Computed values

AsCd2Sb (space group P2_12_12_1, orthorhombic) by HSE06 → calculated band gap 0.44 eV
Al3PSb2 (space group P3m1, trigonal), neutral aluminum vacancy defect (site 3 of 6), pure-element reservoirs, 36-atom supercell by r2SCAN → formation energy 2.98 eV
InP0.0625As0.9375/InP0.1875As0.8125 (substrate: InP0.0625As0.9375(001)) by HSE06 + spin-orbit coupling → electron barrier from the first layer into the second 0.056 eV, hole barrier from the first layer into the second 0.034 eV, calculated first layer's gap 0.357 eV, calculated second layer's gap 0.448 eV
CuCd2AlTe4 (space group I-42m) by r2SCAN+rVV10 → bulk modulus 50 GPa
PdAuIn2 (space group P-3m1), +3% biaxial strain in the (0001) plane by PBEsol → lowest optical phonon at the zone centre (negative if imaginary) 78.31 cm⁻¹
AsPb3Zr5 (space group P6_3/mcm, hexagonal) by r2SCAN → permittivity at 633 nm (ε1) 3.7, permittivity at 633 nm (ε2) 21
Ba2SeS (space group I41/amd) by r2SCAN + spin-orbit coupling → valence spin splitting 0.00 meV, valence spin splitting coefficient α 0.00 eV Å, conduction spin splitting 0.00 meV, conduction spin splitting coefficient α 0.00 eV Å
Tl2CuBr4 (space group P4/mmm) by r2SCAN+U+rVV10 → electrons per atom (filled shells, Tl 6s) 2.0, band centre from the valence band top (filled shells, Tl 6s) -3.46 eV, electrons per atom (filled shells, Tl 6p) 0.8, electrons per atom (filled shells, Cu 3d) 9.5, band centre from the valence band top (filled shells, Cu 3d) -3.71 eV, electrons per atom (filled shells, Br 4p) 5.4